compound	space group	system	functional	calculated bandgap [eV]
Hf2SnS4Se2	P3m1	+1.5% biaxial strain in the (0001) plane	r2SCAN+D3(BJ)	1.03